crystal & symmetry & theory & result \\
\hline
La6NiRhIn2 & #2 & r²SCAN & energy above hull 74 meV/atom; cohesive energy 4.31 eV/atom; states at Fermi level 0.78 per eV per atom; unenhanced Sommerfeld coefficient 18.3 mJ/(mol K²); density 6.30 g/cm³ \\
LaRuGe & P4/nmm & PBEsol+DMFT & electronic heat capacity coefficient γ 5.700 mJ/(mol K²) \\